Calculations on hexagonal Y6FeTe2 (P-62m, hexagonal) with r2SCAN+rVV10 yield a net magnetization of 0.078 T and a spin polarization at the Fermi level of 10 %. Calculations on free holes in tellurite (TeO2) with r2SCAN + spin-orbit coupling yield a Seebeck coefficient S at T = 900 K and doping concentration 1e+18 cm⁻³ of 659 μV/K, a Seebeck coefficient S at T = 900 K and doping concentration 1e+19 cm⁻³ of 461 μV/K, a Seebeck coefficient S at T = 900 K and doping concentration 1e+20 cm⁻³ of 267 μV/K and a Seebeck coefficient S at T = 900 K and doping concentration 1e+21 cm⁻³ of 99 μV/K. Calculations on CoMnO3 (R-3) (at 300 K) with r2SCAN+U yield a cubic anharmonicity of the forces at classical thermal amplitudes as a percentage of the harmonic term of 13, a percentage of the inverse lifetime of heat-carrying phonons due to four-phonon collisions of 5 and a percentage of lattice thermal conductivity from wave-like tunnelling of 1. With r2SCAN+rVV10, we obtain for orthorhombic KCeZnSe3 (Cmcm, orthorhombic) an energy above the convex hull of 26 meV per atom, an E_coh of 4.11 eV per atom and a D_calc of 4.68 g/cm^3. Calculations on the (111) surface plane of orthorhombic Ta3Re2B2 (Cmmm, orthorhombic) with r2SCAN yield an electron work function of 4.84 eV. With r2SCAN, we obtain for tetragonal Mg4HfAu5 (P4/mmm, tetragonal) a reflectivity at 450 nm of 72 %, a reflectivity at 550 nm of 78 %, a reflectivity at 633 nm of 78 % and a reflectivity at 650 nm of 79 %. With r2SCAN + spin-orbit coupling, we obtain for C16H12F3NO3 (P-1) a r2SCAN gap with SOC of 2.32 eV. With r2SCAN+rVV10, we obtain for glassy (SnO2)0.62(ZnO)0.24(HfO2)0.14 (remark: a learned potential made the glass; this method failed its lab check; its conductivities tend to be low) an Allen–Feldman thermal conductivity κ_AF at room temperature of 0.808 W m⁻¹ K⁻¹ and a thermal diffusivity (300 K) of 0.319 mm²/s. Calculations on Hf4MnRh3 (P4/mmm) (+1.6% uniaxial strain along [110]) with HSE06 yield a DOS near E_F (about ±0.2 eV) of 0.404 states/eV per atom, an energy difference ΔE with respect to the unstrained lattice of 2.582 meV per atom and a uniaxial stress (tension positive) of 3.031 GPa. Calculations on a fluorine–yttrium defect pair (FO–YZr) in zircon-type ZrSiO4 with PBE0 yield a donor level (+1/0) above E_v of 0.40 eV. With PET-OMat-S (machine-learned potential), we obtain for tetragonal ScRhPt2 (P4/mmm, tetragonal) a lowest optical phonon frequency at Γ (imaginary shown as negative) of 117.2 cm⁻¹. With r2SCAN, we obtain for tetragonal BaSrAg2O4 (I4/mmm, tetragonal) an Ag–O nearest-neighbor distance of 2.12 Å, a Ba–O nearest-neighbor distance of 2.76 Å and a Sr–O nearest-neighbor distance of 2.76 Å. Calculations on orthorhombic Ca2ZnP2 (Cmc2_1, orthorhombic) with r2SCAN (remark: signs depend on the cell's orientation) yield a piezoelectric matrix element d15 (strain-charge form) of -0.9 pC/N, a piezoelectric matrix element d24 (strain-charge form) of -12.1 pC/N, a piezoelectric matrix element d31 (strain-charge form) of -0.5 pC/N, a piezoelectric matrix element d32 (strain-charge form) of -13.4 pC/N and a piezoelectric matrix element d33 (strain-charge form) of 17.9 pC/N. With r2SCAN, we obtain for hexagonal V4C2SbAs (P-6m2, hexagonal) a magnetization M of 0.00 Bohr magnetons per atom. With r2SCAN, we obtain for hexagonal LaY2In6 (P6/mmm, hexagonal) a V/N of 26.2 A^3/atom. With r2SCAN+rVV10 with HSE06 band edges, we obtain for Pm-3m SrTiO3(110) on R-3m AgInO2(01-12) a valence-band offset (SrTiO3 minus AgInO2) of -0.88 eV and a conduction-band offset (SrTiO3 minus AgInO2) of 0.84 eV. Calculations on MnWO4 (P2/c) with r2SCAN yield a D_calc of 7.35 g/cm^3, a signed distance to the hull of all other phases (positive above) of -89 meV per atom and an E_coh of 6.06 eV per atom. When MnWO4 (P2/c) is measured, the density is 7 g/cm³ (huebnerite). With r2SCAN+rVV10 shifted to the HSE06 gap, we obtain for anti-Ruddlesden-Popper Ca4Sb2O (I4/mmm) a n(E ⊥ c) at 589 nm of 3.30 and an index of refraction for c-polarized light (589 nm) of 3.12. With r2SCAN + spin-orbit coupling, we obtain for free holes in orthorhombic Nb5Ga13 (Cmmm, orthorhombic) (remark: The undoped crystal's own electrons and holes change the coefficient by 10 μV/K or more up to 10²¹ per cm³ at 300 K, up to 10²¹ at 600 K and up to 10²¹ at 900 K, and the second set's often at heavier doping and lower temperature too. Those values hang on the overlap, and on giving electrons and holes the same relaxation time. HSE06 gives these bands no gap) a Seebeck coefficient S at room temperature and doping concentration 1e+18 cm⁻³ of 11 μV/K, a Seebeck coefficient S at room temperature and doping concentration 1e+19 cm⁻³ of 11 μV/K, a Seebeck coefficient S at room temperature and doping concentration 1e+20 cm⁻³ of 11 μV/K and a Seebeck coefficient S at room temperature and doping concentration 1e+21 cm⁻³ of 11 μV/K. Calculations on tetragonal CoPt5P (P4/mmm, tetragonal) with r2SCAN (remark: metallic, and in good metals electrons carry most of the heat) yield a K/μ of 2.84, a speed of longitudinal sound waves of 4.52 km s⁻¹, a shear wave velocity of 2.21 km s⁻¹, a v_m of 2.48 km s⁻¹, a T_Debye of 300 K and a glass limit of κ_lat of 0.82 W m⁻¹ K⁻¹. With optPBE-vdW, we obtain for monoclinic InGa4P2N2Sb (Cm, monoclinic) (remark: doubtful) a DOS near E_F (about ±0.4 eV) of 0.100 states/eV per atom. Calculations on hexagonal ordered Mg0.5Zn4.5Cu (P6/mmm, hexagonal) with r2SCAN yield an imaginary part of the dielectric constant due to interband transitions at 3 eV of 12 and an imaginary part of the dielectric constant due to interband transitions at 5 eV of 3.0. With MACE-MPA-0 (machine-learned potential), we obtain for tetragonal BeMg3Se4 (I-42m, tetragonal) a Hill shear modulus of 23.68 GPa, a Young's modulus E in the Hill approximation of 61.91 GPa, an elastic stiffness constant C11 of 75.02 GPa, an elastic stiffness constant C12 of 42.94 GPa, an elastic stiffness constant C13 of 43.21 GPa and an elastic stiffness constant C33 of 73.34 GPa. Calculations on Y3Pt2ZnIn3 (P-62m) with r2SCAN yield an occupation n_4d per Y atom of 2.1, an occupied Y 4d band center relative to the Fermi level of -2.53 eV, an occupation n_5d per Pt atom of 9.0, an occupied Pt 5d band center relative to the Fermi level of -3.32 eV, an occupation n_3d per Zn atom of 9.9 and an occupied Zn 3d band center relative to the Fermi level of -7.82 eV. With r2SCAN+rVV10 with HSE06 band edges, we obtain for interstitial H in Na3SiSe4 (P21/c) a free-to-bound emission linewidth at room temperature (electron capture in charge state 0) of 0.50 eV. With r2SCAN+rVV10, we obtain for triclinic NaHgBr3 (P-1, triclinic) an electron effective mass for density of states calculations of 0.40 m_e, a conduction-band effective DOS at room temperature of 6.5e+18 cm^-3, an energy distance from the lowest conduction band to the next of 0.98 eV, an effective mass of a hole (m*_h) of 2.8 m_e, a density of states effective mass of holes of 5.4 m_e and an effective density of states at the valence band edge at room temperature of 3.1e+20 cm^-3. With HSE06, we obtain for the (11-20) surface of MgZnO2 (P3m1) (ending in MgZnO2 over MgZnO2, from the bulk band edges) a surface EA of 2.71 eV. With r2SCAN, we obtain for hexagonal CsHf3Sb5 (P6/mmm, hexagonal) a formation enthalpy of -0.45 eV per atom. With r2SCAN+rVV10, we obtain for orthorhombic PF3 (Cmc2_1, orthorhombic) a V/N of 15.9 A^3/atom. With r2SCAN, we obtain for cubic Ti3Ge (Pm-3m, cubic) a plasma frequency ω_p of 3.52 eV, an RMS Fermi velocity of 3.14 ×10⁵ m/s and a ρ_0λ product of 12.9 ×10⁻¹⁶ Ω m². With r2SCAN, we obtain for copper substituting for zinc (CuZn) (site 4 of 5) in monoclinic MgZn5S4Se2 (Cm, monoclinic) (1 in 10) a substitution energy of 1.84 eV. With DD-RSH-CAM, we obtain for O on P's site in CdP2 (I4122) (remark: further charges may be stable) a transition level (+1/−1) above E_v of 1.33 eV and a transition level (+1/−1) below E_c of 0.12 eV.